Computed values

* orthorhombic IrAgNiCo (Pmm2, #25): r²SCAN longest Ni bond length in the first coordination shell 3.044 angstrom
* MnFe8Ni3 (Pmmm), at 5 GPa: r²SCAN longest Ni bond length in the first coordination shell 2.470 angstrom, volume strain ε_V -2.641 %